{"compound": "NaMgSb", "space_group": "R-3m", "method": "optB86b-vdW", "M_tot per f.u. [μ_B]": 0.00}
{"compound": "SiC", "space_group": "Amm2", "method": "r²SCAN+rVV10", "M_tot per f.u. [μ_B]": 0.00}
{"compound": "SrCl", "space_group": "Fm-3m", "method": "DFT (PBE)", "M_tot per f.u. [μ_B]": 0.00}
{"compound": "Sc₂Al₅Si", "space_group": "P4/mmm", "method": "DFT (PBEsol)", "M_tot per f.u. [μ_B]": 0.00}
{"compound": "PdTlPb₂", "space_group": "Cmce", "method": "r2SCAN meta-GGA", "M_tot per f.u. [μ_B]": 0.00}
{"compound": "ErMoN₂", "space_group": "R-3m", "method": "DFT (PBEsol)", "remark": "not the ground state", "M_tot per f.u. [μ_B]": 2.52}
{"compound": "RbZnScF6", "space_group": "P4/nmm", "method": "r2SCAN meta-GGA", "M_tot per f.u. [μ_B]": 0.00}
{"compound": "LaCoSi₂", "space_group": "Cmcm", "method": "DFT (PBEsol)", "M_tot per f.u. [μ_B]": 0.40}